DFT results

At the r2SCAN level, Sc2IrPt in P4/mmm shows a Sc-3d N(E$_F$) per eV per Sc atom of 0.30, an Ir-5d N(E$_F$) per eV per Ir atom of 0.32 and a Pt-5d N(E$_F$) per eV per Pt atom of 0.27. According to r2SCAN, Ba2AuZn3In4 in P-4m2 has a Ba-5d N(E$_F$) per eV per Ba atom of 0.66, an Au-5d N(E$_F$) per eV per Au atom of 0.11, a Zn-3d N(E$_F$) per eV per Zn atom of 0.010, an In-5s N(E$_F$) per eV per In atom of 0.058 and an In-5p N(E$_F$) per eV per In atom of 0.59. At the r2SCAN level, ScZrNi2 in Amm2 shows a Sc-3d N(E$_F$) per eV per Sc atom of 0.63, a Zr-4d N(E$_F$) per eV per Zr atom of 0.80 and a Ni-3d N(E$_F$) per eV per Ni atom of 0.25. According to r2SCAN, TiCo$_2$ in P6$_3$/mmc has a Ti-3d N(E$_F$) per eV per Ti atom of 1.17 and a Co-3d N(E$_F$) per eV per Co atom of 0.88.